N12 gives a 2D sheet of Hf<sub>3</sub>PtSe<sub>8</sub> (No. 12) (2 layers) a surface electron affinity of 4.57 eV.
HSE06 with spin–orbit coupling predicts that hole carriers in SrGaAsO (No. 186) has a Seebeck coefficient at 300 K (doping 1e+18 per cm³) of 388 μV/K, a Seebeck coefficient at 300 K (doping 1e+19 per cm³) of 204 μV/K, a Seebeck coefficient at 300 K (doping 1e+20 per cm³) of 87 μV/K and a Seebeck coefficient at 300 K (doping 1e+21 per cm³) of 40 μV/K.
r2SCAN and r2SCAN+rVV10 gives C<sub>5</sub>H<sub>4</sub>O<sub>4</sub> (No. 63) a static dielectric constant of 3.2.
DFT-r2SCAN gives Eu<sub>2</sub>H<sub>3</sub>Br (No. 164) (remark: without LO-TO splitting) a highest zone-center phonon of 1043 cm⁻¹.
r2SCAN+rVV10 predicts that Rb<sub>2</sub>KAg<sub>3</sub>Bi<sub>2</sub> (No. 166) has a distance to the next valence band of 0.02 eV.
DFT-r2SCAN predicts that ScMgIn (No. 194) has an elastic constant (C11) of 126 GPa, an elastic constant (C12) of 36.7 GPa, an elastic constant (C13) of 32.9 GPa, an elastic constant (C33) of 110 GPa and an elastic constant (C44) of 45.4 GPa.
DFT-r2SCAN gives the (110) surface of Ti<sub>2</sub>CrIr (No. 225) (8.6 Å film) a mean distance to the nearest neighbour of 2.600 Å, a distance between the film's outermost nuclei of 6.600 Å and a shortest distance between two atoms of 2.529 Å.
r2SCAN+U gives Cr<sub>4</sub>WF<sub>12</sub> (No. 139) a shear modulus of 24.5 GPa, a Young's modulus of 64.9 GPa, a Poisson ratio of 0.33, a density of 4.04 g/cm³, a hydrostatic bulk modulus of 61.1 GPa and a universal anisotropy index of 7.1.
DFT-r2SCAN predicts that YCoNi (Imma) has a density of 7.46 g/cm³.
DFT-r2SCAN predicts that MgZr<sub>3</sub>As<sub>4</sub> (No. 65) has a mean Bader charge (Mg) of 1.68 e, a mean Bader charge (Zr) of 1.74 e and a mean Bader charge (As) of -1.72 e.
DFT-r2SCAN predicts that cubic Ba$_{2}$NbO$_{6}$Zn (Fm$\bar{3}$m) (remark: metallic, and in good metals electrons carry most of the heat) has a bulk over shear modulus of 2.25, a longitudinal sound speed of 5.57 km/s, a transverse sound speed of 2.94 km/s, a mean sound speed of 3.29 km/s, a Debye temperature of 410 K and a minimum lattice thermal conductivity of 1.1 W/(m K).
band alignment in G0W0 (on r2SCAN's bands) predicts that the (121) surface of post-aragonite SrCO3 (Pmmn) (remark: a learned potential puts a cut that couldn't be used 0.23 J/m² lower) has a surface ionisation energy by G0W0 at the most stable face of 7.87 eV and a surface electron affinity by G0W0 at the most stable face of -0.21 eV.
DFT-r2SCAN predicts that VW<sub>4</sub>Mo<sub>4</sub> (No. 69) has a states at Fermi level with spin-orbit coupling of 0.39 per eV per atom.
DFT-r2SCAN gives BaMg3 (Fm-3m) a plasma frequency of 3.11 eV, a rms Fermi velocity of 4.41 ×10⁵ m/s and a resistivity times mean free path of 24.1 ×10⁻¹⁶ Ω m².
DFT-r2SCAN predicts that Sr<sub>5</sub>Ca<sub>7</sub> (No. 25) has a cohesive energy of 1.94 eV/atom and a density of 2.05 g/cm³.
r2SCAN+rVV10 predicts that Fm-3m K2PdCl6(100) on Fm-3m PbSe(100) has a work of separation of 0.21 J/m², a shortest distance across of 3.33 Å and an interface dipole of 0.07 eV.
DFT-PBEsol predicts that Mg<sub>2</sub>NiO<sub>3</sub> (No. 71) has a largest spin moment on one atom of 1.418 μB.
r2SCAN with HSE06 band edges gives a vacancy on the oxygen sublattice (VO) in perovskite YGaO<sub>3</sub> (site 8d at 0.2 0.55 0.7, in the growth that favours it most) (remark: further charges may be stable) a formation energy with Fermi level at valence band top (charge +2) of -4.82 eV, a formation energy with Fermi level at valence band top (charge +1) of -1.38 eV, a formation energy with Fermi level at valence band top (charge 0) of 2.25 eV, a formation energy with Fermi level at valence band top (charge -1) of 7.65 eV and a formation energy with Fermi level at valence band top (charge -2) of 12.96 eV.
DFT-r2SCAN gives Ge7Si25 (P1) an elastic constant (C11) of 188 GPa, an elastic constant (C12) of 29.2 GPa, an elastic constant (C13) of 57.6 GPa, an elastic constant (C22) of 188 GPa, an elastic constant (C23) of 57.6 GPa and an elastic constant (C33) of 159 GPa.
DFT-r2SCAN predicts that Sc<sub>4</sub>Ni<sub>2</sub>C<sub>5</sub> (No. 25) has a volume of 11.8 Å³ per atom.
DFT-r2SCAN predicts that cubic CeCu₆O₈I (Fm3̄m) has a nearest neighbours (Cu–O) of 1.94 Å, a nearest neighbours (Ce–O) of 2.33 Å and a nearest neighbours (Cu–I) of 3.30 Å.
r2SCAN+rVV10 gives a film of Ir(111) on polar orthorhombic hafnia-type ZrO<sub>2</sub>(110) (remark: this method failed a lab check: a work of adhesion's change between two substrates) a work of separation of 1.87 J/m², a work of adhesion (at most twice the metal's surface energy) of 1.87 J/m² and a contact angle of 111 degrees.
DFT-r2SCAN gives Yb<sub>3</sub>Pd<sub>2</sub>Ga<sub>9</sub> (No. 71) a permittivity at 633 nm (ε1) of 3.0 and a permittivity at 633 nm (ε2) of 30.
DFT-HSE06 gives NaLiSnSe<sub>2</sub> (No. 12) a theoretical least direct gap of 1.82 eV, a theoretical band gap with spin-orbit coupling of 1.78 eV and a theoretical least direct gap with spin-orbit coupling of 1.78 eV.
DFT-r2SCAN predicts that K<sub>3</sub>SbBr<sub>2</sub>F<sub>6</sub> (No. 12) has a hole mass (along b) of 1.9 m_e and a hole mass (along c) of 7.4 m_e.
r2SCAN+rVV10 predicts that Ge<sub>3</sub>SeS<sub>2</sub> (No. 11) has a band centre from the valence band top (filled shells, S 3p) of -3.80 eV.
DFT-HSE06 predicts that FrMgVF6 (Imma) has a sizes of the largest moments within atomic spheres (V) of 1.53 μB.
DD-r2SCANH with spin-orbit coupling predicts that Mg2CdAs2 (Fdd2) has a theoretical band gap of 1.48 eV.
Stillinger-Weber (force field) gives Cd<sub>2</sub>ZnSeTe<sub>2</sub> (No. 119) a lowest optical phonon at the zone centre (negative if imaginary) of 64.08 cm⁻¹.
r2SCAN with HSE06 band edges predicts that a vacancy on the copper sublattice (VCu) in AgCuGa<sub>2</sub>Se<sub>4</sub> (No. 82) (in the growth that favours it most) has a formation energy with Fermi level at valence band top (charge 0) of 0.39 eV and a formation energy with Fermi level at valence band top (charge -1) of 0.43 eV.
r2SCAN+rVV10 gives GaGeSb (No. 166) a sunlight absorbed by an opaque piece of 58 %, a daylight through a 10 nm film of 25 %, a width of hyperbolic range of 0.00 eV and a mean interband ε2 from 800 to 2500 nm of 2.6.
r2SCAN+rVV10 predicts that ordered FeTe<sub>0.25</sub>Se<sub>0.75</sub> (No. 38) (at 300 K) has a frequency below which heat is carried (50%) of 39 cm-1 and a frequency below which heat is carried (90%) of 94 cm-1.